Simulation summary

With DFT-HSE06, we obtain for rhombohedral La₇TcBr₁₂ [R-3, #148] a calculated smallest direct band-gap energy E_g,dir of 0.39 eV.
With DFT-HSE06, we obtain for hexagonal lanthana (shear strain of +3.6% between the [11-20] and [1-100] directions) an average nearest-neighbor distance of 2.419 Å, a shortest La–neighbor distance in the first coordination shell of 2.355 Å and a first-shell La bond distance (max.) of 2.775 Å.
With DFT-HSE06, we obtain for YbVO4 [I41/amd] an elastic tensor component C33 of 339.9 GPa, an elastic tensor component C44 of 52.73 GPa, a Poisson's ratio from the Hill-averaged bulk and shear moduli of 0.326, an aggregate compressional wave velocity V_P of 6.100 km/s, a polycrystalline transverse sound velocity of 3.098 km/s and a Debye characteristic temperature from elastic data of 443.7 K.
Calculations on Y2Pt3Al9 [C2/c] with DFT-r2SCAN yield a DOS at E_F of 0.25 per eV per atom.
Calculations on monoclinic LuZrFeGe₂ [C2/m, #12] (using the ScZrFeGe₂ cell parameters) with WC yield an electronic density of states near the Fermi level (within about 0.2 eV) of 0.675 states/eV per atom.
With r2SCAN+rVV10, we obtain for MgHgSe2 [Pmn21] a distance between the nearest magnesium and selenium atoms of 2.56 Å and a distance between the nearest mercury and selenium atoms of 2.66 Å.
With r2SCAN+rVV10 shifted to the HSE06 gap, we obtain for hexagonal Ba₃Sr₂As₃ [P6₃/mcm, #193] a n(0) of 3.09, an ε_inf of 9.52, a 589 nm refractive index of 3.79, a zero-frequency electronic birefringence Δn(0) of 0.113, a refractive-index anisotropy at 589 nm of 0.145 and an E_onset (direct absorption, α = 1/μm) of 1.06 eV.
Calculations on hexagonal RhCo₇ [P-6m2, #187] ((11-20)-plane biaxial strain: +1.2%) with DFT-PBEsol yield a magnetic moment of 1.5 μ_B/atom.
With DFT-r2SCAN, we obtain for NaGdTiO4 [P4/nmm] an unsigned quadrupole coupling constant (QCC) of Gd of 668 MHz, a highest NQR transition frequency for Gd of 334 MHz, an EFG tensor eigenvalue V_zz for Ti of 2.25 ×10²¹ V/m², a titanium electric field gradient (EFG) asymmetry parameter of 0.00, an unsigned quadrupole coupling constant (QCC) of Ti of 13.4 MHz and a highest NQR transition frequency for Ti of 2.88 MHz.
With r2SCAN shifted to the HSE06 gap+SOC, we obtain for orthorhombic PbLuCuSe₃ [Cmcm, #63] a calculated excess of the optical onset over the energy gap of 0.40 eV, an E_onset (direct absorption, α = 10/μm) of 2.19 eV, a direct absorption coefficient at 589 nm of 5.9 per μm and a theoretical maximum power conversion efficiency of a 0.5 μm thick solar cell from direct absorption of 18.3 %.
Calculations on orthorhombic ordered Sn₀.₁₂₅Si₀.₈₇₅ [Pmm2, #25] with DFT-r2SCAN yield a density of 3.021 g cm⁻³, an average nearest-neighbor distance of 2.381 Å, an a-axis lattice constant of 3.937 Å, a b-axis lattice constant of 7.885 Å, a c of 5.582 Å and a mean bond length between the Sn site and its 4 nearest neighbours of 2.553 Å.
With DFT-r2SCAN, we obtain for MgMn6P4 [P-6m2] a d(log moment)/d(log volume) of 1.44 and a modulus of hydrostatic compression of 116 GPa.